Computed values

r2SCAN run on (001) Ba3(CO3)Cl4 surface (Pnma), Cl termination above Ba finished: calculated E_gap at the surface = 5.19 eV